## rhombohedral HfAlScMgO6 (R3, no. 146), fixed MgAlGaHfO6 cell
DFT-PBEsol results
remark: doubtful
directional harmonic mean hole mass ⟨1/mh*⟩⁻¹: 1.183 m₀

## orthorhombic Hg3Be2S4Se (Imm2, no. 44)
MS-PBEl results
directional harmonic mean hole mass ⟨1/mh*⟩⁻¹: 0.250 m₀

## triclinic Mg4SiGe3P2As6 (P1, no. 1), +1.5% axial strain in the [001] direction
GLLB-SC results
directional harmonic mean hole mass ⟨1/mh*⟩⁻¹: 0.273 m₀

## monoclinic GaSbSe (Cm, no. 8), at 4 GPa
rev-vdW-DF2 results
directional harmonic mean hole mass ⟨1/mh*⟩⁻¹: 0.418 m₀

## rhombohedral Zn7Se5Te2 (R3m, no. 160)
DFT-PBEsol results
directional harmonic mean hole mass ⟨1/mh*⟩⁻¹: 0.278 m₀
Hill-averaged shear modulus GH: 27.09 GPa
modulus of elasticity (Hill average): 70.58 GPa
elastic modulus C11: 101.9 GPa
elastic modulus C12: 40.82 GPa

## rhombohedral HfAl2BaO6 (R32, no. 155)
SCAN results
directional harmonic mean hole mass ⟨1/mh*⟩⁻¹: 1.057 m₀

## triclinic C22H32Se4 (P-1, no. 2), fixed C22H32S4 cell
PBEsol+D3 results
directional harmonic mean hole mass ⟨1/mh*⟩⁻¹: 1.374 m₀

## C7H6N2 (P21)
rVV10 results
remark: doubtful
directional harmonic mean hole mass ⟨1/mh*⟩⁻¹: 6.652 m₀

## Hg2Zn2Se3Te (Pm)
mBJ results
directional harmonic mean hole mass ⟨1/mh*⟩⁻¹: 0.276 m₀

## Zn5Cd3S2Se4Te2 (Cm)
DFT-PBEsol results
directional harmonic mean hole mass ⟨1/mh*⟩⁻¹: 0.170 m₀
enthalpy of mixing ΔH_mix from the Amm2 end members Cd4SSe2Te and Zn4SSe2Te: 17.05 meV per atom

## tetragonal VNa2KSe4 (I-42m, no. 121)
DFT (r2SCAN) results
directional harmonic mean hole mass ⟨1/mh*⟩⁻¹: 1.042 m₀

## rhombohedral BiNaS2 (R-3m, no. 166)
DFT-PBEsol results
remark: doubtful
directional harmonic mean hole mass ⟨1/mh*⟩⁻¹: 0.806 m₀

## orthorhombic Mg6Pb2Se4Te3S (Fmm2, no. 42), -2% biaxial strain parallel to (001)
PBEsol+D3(BJ) results
remark: doubtful
directional harmonic mean hole mass ⟨1/mh*⟩⁻¹: 1.862 m₀

## In6Te3SeS2 (P1)
HSE06+D3(BJ) results
directional harmonic mean hole mass ⟨1/mh*⟩⁻¹: 0.298 m₀
Hill-averaged shear modulus GH: 20.68 GPa
modulus of elasticity (Hill average): 51.91 GPa
largest normal-mode wavenumber at the simulation cell's Brillouin-zone center: 268.7 cm^-1
enthalpy of mixing ΔH_mix from the Cm end members In2TeSe and In2TeS: 0.041 meV per atom
Poisson's ratio (Hill): 0.255

## ScGaN2 (P3m1)
DFT (LDA) results
remark: doubtful
directional harmonic mean hole mass ⟨1/mh*⟩⁻¹: 2.134 m₀

## tetragonal Al4ScN5 (I-4m2, no. 119)
DFT-PBEsol results
remark: doubtful
directional harmonic mean hole mass ⟨1/mh*⟩⁻¹: 1.300 m₀